Computed values

crystal & symmetry & functional & result \\
\hline
MgBe₂Se₃ & Cc & r²SCAN+rVV10 & magnetization M 0.00 μB per atom \\
K₆ZnS₄ & P6₃mc & r²SCAN+rVV10 & ΔHf -1.29 eV per atom \\
Y₃RhIr₂Ga₂Sn & Amm2 & r2SCAN meta-GGA & shear modulus G 35.5 GPa; modulus of elasticity 97.4 GPa; Poisson ratio 0.37; ρ 9.49 g/cc; bulk modulus (K) 124 GPa; A^U 0.80 \\
HfZrN & Pmn2₁ & r2SCAN meta-GGA & ρ 9.99 g/cc; formation energy with respect to competing phases 3 meV per atom; atomisation energy per atom 6.98 eV per atom; DOS(EF) 0.42 per eV per atom \\